Within r2SCAN+rVV10, LaO(NO$_3$) in Pcca is found to have a constant-volume specific heat (Cv, 298 K) of 0.469 J g⁻¹ K⁻¹.